First-principles data

AuGeTe3 in C2/m, #12 / r2SCAN+rVV10 / unit cell volume (20 atoms): 613.2 Å³
ScGaAlN3 in P3m1 / DFT (LDA) / unit cell volume: 56.59 Å³ / number of atoms in the cell: 6
Ti6CN2 in C2/m, #12 / DFT (r2SCAN) / unit cell volume (36 atoms): 461.9 Å³
Cd2Mg5O7 in R3m, #160 / DFT-PBEsol / unit cell volume (hexagonal axes, Z = 3): 548.2 Å³